| Formula | Symmetry | System | Theory | Remark | Result |
|---|---|---|---|---|---|
| HoTaO4 | P2/c | - | r2SCAN shifted to the HSE06 gap | - | refractive index extrapolated to infinite wavelength 2.04; optical dielectric constant 4.16; n(589 nm) 2.07; Δn (long-wavelength limit) 0.110; birefringence value (Δn) at λ = 589 nm 0.119; Abbe's number 44 |
| tetragonal RbLi2SeCl | I4mm | - | r2SCAN+rVV10 shifted to the HSE06 gap | - | refractive index extrapolated to infinite wavelength 1.82; optical dielectric constant 3.31; n(589 nm) 1.87; Δn (long-wavelength limit) 0.007; birefringence value (Δn) at λ = 589 nm 0.012; Abbe's number 24 |
| trigonal La3YAl8 | P3m1 | - | OFR2 | - | electronic density of states near the Fermi level (within about 0.4 eV) 0.599 states/eV per atom |
| ReCu63 | Fm-3m | - | DFT-r2SCAN | - | modulus of rigidity 57 GPa; E 154 GPa |
| AuCu2Al | P4/mmm | - | DFT-HSE06 | - | electronic density of states near the Fermi level (within about 0.2 eV) 0.236 states/eV per atom; ⟨vF⟩ 13.12 10⁵ m/s |
| Se substituting for Ge or Si at the Ge/Si(001) heterointerface | - | 1.69×10¹⁴ per cm² | DFT-HSE06 | - | energy with respect to the main interfacial site when replacing Si in the silicon interior 0.00 eV; site energy when replacing a host atom in the third silicon atomic layer, with the main interface site taken as zero 0.02 eV; energy with respect to the main interfacial site when replacing Si in the first atomic layer of silicon 0.00 eV; energy with respect to the main interfacial site when replacing Ge in the germanium interior 0.11 eV |
| P-4m2 AlGaAs2(112) [zincblende (110)]/F-43m ScPtSb(110) interface | - | - | r2SCAN+rVV10 | - | work of separation (WoS) 1.22 J m-2; closest atomic contact across the interface 2.50 Å; dipole-induced potential shift at the interface 0.377 eV |
| Ag8Tl | I4/mmm | - | DFT-r2SCAN | doubtful: the k-mesh, or the interpolation on it, may be too coarse | electronic density of states near the Fermi level (within about 0.2 eV) 0.260 states/eV per atom |
| rhombohedral FrBiPo2 | R-3m | - | r2SCAN+rVV10 | - | CBM effective mass 0.10 mₑ |
| orthorhombic Rb2UF6 | Cmcm | - | r2SCAN+U | - | per-atom electron population of the occupied Rb(4p) states 6.0; VBM-referenced center of mass of the occupied Rb 4p partial DOS -10.12 eV; per-atom electron population of the occupied U(6d) states 1.2; VBM-referenced center of mass of the occupied U 6d partial DOS -5.63 eV; per-atom electron population of the occupied U(5f) states 2.6; VBM-referenced center of mass of the occupied U 5f partial DOS -1.14 eV |
| hexagonal Ta2ZnC | P63/mmc | - | DFT-r2SCAN | - | modulus of rigidity 110 GPa; E 277 GPa; Poisson coefficient 0.26; crystallographic density Dx 12.8 g cm⁻³; B 194 GPa; universal anisotropy index A^U 0.14 |
| zinc-blende MnSe | F-43m | - | r2SCAN, quasi-harmonic to first order | - | direction-averaged linear expansion coefficient αL(300 K) computed with the r2SCAN functional 3.1 10⁻⁶/K; average linear thermal expansion coefficient from 300 to 1000 K calculated with r2SCAN 3.6 10⁻⁶/K; average Grüneisen parameter at 300 K (r2SCAN) 0.30; αV BT (300 K, r²SCAN) 0.47 MPa/K |
| orthorhombic MgRuSi | Pnma | - | DFT-r2SCAN | - | ruthenium 4d density of states at the Fermi energy per eV per ruthenium atom 0.58; silicon 3p density of states at the Fermi energy per eV per silicon atom 0.27 |
| orthorhombic Fe2OCl2 | Fddd | - | r2SCAN+U | - | E_form -1.29 eV/atom |
| tetragonal CrMnCuAu | I-4m2 | - | DFT-r2SCAN | - | calculated band gap including spin-orbit coupling 0.00 eV |
| hexagonal LuAgO2 | P63/mmc | +1.12% shear strain between [0001] and [1-100] | PET-OMat-S (machine-learned potential) | - | strain energy Es 0.054 meV per atom; tangential stress 0.123 GPa |
| tetragonal ordered Mg0.5Zn0.5S | P-4m2 | antisite Zn on the S sublattice (Zn_S) | r2SCAN with HSE06 band edges | further charges may be stable | unpaired-spin count for q = +4 0.00; unpaired-spin count for q = +2 0.00; unpaired-spin count for q = +1 1; unpaired-spin count for q = 0 0.00; unpaired-spin count for q = -1 1 |
| cubic NpSn3 | Pm-3m | +4.5% biaxial strain in the (001) plane | HISS | - | magnetic moment per atom 0.00 μB/atom |
| trigonal SrAlSiH | P3m1 | - | DFT-r2SCAN | - | average vibrational frequency of the strontium atoms 110 cm-1; average vibrational frequency of the aluminum atoms 284 cm-1; average vibrational frequency of the silicon atoms 262 cm-1; average vibrational frequency of the hydrogen atoms 1005 cm-1 |
| hexagonal BaO | P63/mmc | - | rigid-ion Morse (force field) | - | atomic volume 25.9 Å3/atom |
| rhombohedral SrCaMg2Au4 | R-3m | - | DFT-r2SCAN | - | elastic constant C11 103 GPa; elastic constant C12 49.4 GPa; elastic constant C13 33.0 GPa; elastic constant C33 54.9 GPa; elastic constant C44 21.8 GPa; elastic constant C14 -3.2 GPa |
| monoclinic C11H12O4 | Cc | - | r2SCAN+rVV10 | - | CBM effective mass 6.40 mₑ |
| amorphous Sb35Ge7S50Se8 | - | - | r2SCAN+rVV10 | a learned potential made the glass | clamped-ion relative permittivity 7.83; zero-frequency dielectric constant 20.4 |
| orthorhombic WMn2B4 | Immm | - | DFT-r2SCAN | - | elastic constant C11 600 GPa; elastic constant C12 153 GPa; elastic constant C13 130 GPa; elastic constant C22 491 GPa; elastic constant C23 128 GPa; elastic constant C33 556 GPa |